Calculations on C54 titanium disilicide (+2% biaxial strain parallel to (010), zero out-of-plane strain) with DFT-PBEsol yield a calculated band gap of 0.00 eV. In experiments on unstrained TiSi2 (face-centred orthorhombic, Fddd), the band gap is 0 eV (a metal, no gap). With DFT-HSE06, we obtain for Ag vacancy in AgIn2AsS2 (I-4m2) a transition level above valence band (0/-1) of 0.06 eV and a transition level below conduction band (0/-1) of 0.74 eV. With DFT-r2SCAN, we obtain for Ba1 Pd2 Sn1 (Pmmn) a field gradient Vzz (Ba) of -12.5 ×10²¹ V/m², a field gradient's asymmetry (Ba) of 0.03, a quadrupole coupling size (Ba) of 71.3 MHz, a highest NQR line (Ba) of 35.7 MHz, a field gradient Vzz (Pd) of 11.2 ×10²¹ V/m² and a field gradient's asymmetry (Pd) of 0.02. Calculations on Ir2 Te2 Zr7 (Imm2) with DFT-r2SCAN yield a plasma frequency of 2.92 eV, a rms Fermi velocity of 2.84 ×10⁵ m/s, a resistivity times mean free path of 17.1 ×10⁻¹⁶ Ω m², a lowest plasma frequency of 1.72 eV, a highest plasma frequency of 4.39 eV and a resistivity times mean free path along best axis of 7.93 ×10⁻¹⁶ Ω m². Calculations on Ca1 Mg1 Y1 Zn1 (P4mm) with DFT-r2SCAN yield a colour CIELAB (L*) of 77, a colour CIELAB (a*) of 0.00, a colour CIELAB (b*) of 1 and a colour CIELAB (C*) of 1. Calculations on Ba1 Pt1 S2 (Cmcm) with r2SCAN + spin-orbit coupling (remark: The undoped crystal's own electrons and holes change the coefficient by 10 μV/K or more up to 10¹⁹ per cm³ at 300 K, up to 10²⁰ at 600 K and up to 10²⁰ at 900 K, and the second set's often at heavier doping and lower temperature too. Those values, of which some even have their sign reversed, hang on the gap, and on giving electrons and holes the same relaxation time. r2SCAN usually makes a gap too narrow. HSE06 gives these bands a gap of 0.92 eV) yield a undoped Seebeck coefficient (c, 300 K) of 208 μV/K, a undoped Seebeck coefficient (c, 600 K) of 100 μV/K and a undoped Seebeck coefficient (c, 900 K) of 65 μV/K. With a fit to the RPA's screening (on r2SCAN's bands), we obtain for zircon-type ScVO4 (I41/amd) an inverse range of the screening of 1.42 Å⁻¹. Calculations on the (20-1) surface of NiCr2S4 (C2/m) (ending in S over Cr, from the bulk band edges) with DFT-r2SCAN yield a surface electron affinity of 5.22 eV. Calculations on TaNb3Ni8Cu4 (Fmm2) (at 10 GPa) with DFT-r2SCAN yield a lattice constant a of 8.480 Å, a lattice constant b of 10.27 Å, a lattice constant c of 8.723 Å, a density of 10.35 g/cm³, a mean distance to the nearest neighbour of 2.462 Å and a shortest distance from Ni to its first shell of neighbours of 2.445 Å. Calculations on neptunyl fluoride (NpO₂F₂) (R-3m) (uniaxial strain ∥ [11-20]: +3%) with MACE-MPA-0+D3(BJ) (machine-learned potential) yield a lowest optical phonon at the zone centre (negative if imaginary) of 129.7 cm⁻¹. Calculations on CB electrons in Ag1 K2 Sb1 (Cmcm) with r2SCAN + spin-orbit coupling yield a Seebeck coefficient at 300 K (doping 1e+18 per cm³) of -408 μV/K, a Seebeck coefficient at 300 K (doping 1e+19 per cm³) of -217 μV/K, a Seebeck coefficient at 300 K (doping 1e+20 per cm³) of -72 μV/K and a Seebeck coefficient at 300 K (doping 1e+21 per cm³) of -47 μV/K. With DFT-r2SCAN, we obtain for Al1 Au3 Sn4 Sr2 (P-4m2) an absorption of a small sphere in water (400 to 700 nm) of 14 μm²/μm³ and an absorption of a small sphere in water (700 to 1350 nm) of 6.1 μm²/μm³. Calculations on Sc4Ti2C3S3 (C2/c) with DFT-r2SCAN yield a states at the Fermi level per eV per atom of its element (Sc 3d) of 0.44, a states at the Fermi level per eV per atom of its element (Ti 3d) of 0.85, a states at the Fermi level per eV per atom of its element (C 2p) of 0.064 and a states at the Fermi level per eV per atom of its element (S 3p) of 0.047. Calculations on P42/mcm AgTaF6(110) on P212121 Ag2SiO3(001) with r2SCAN+rVV10 with HSE06 band edges yield a valence offset (film less substrate) of -1.89 eV and a conduction offset (film less substrate) of 1.29 eV. Calculations on Ga7 Pd12 Sr2 (P-6) with DFT-r2SCAN yield a mean Bader basin volume (Sr) of 17.7 Å³, a mean Bader basin volume (Pd) of 18.8 Å³ and a mean Bader basin volume (Ga) of 13.7 Å³. With r2SCAN+rVV10, we obtain for amorphous Sn₂₀.₅In₁₅.₄O₆₄.₁ (remark: a learned potential made the glass) an electronic dielectric constant of 4.36 and a static dielectric constant of 15.1.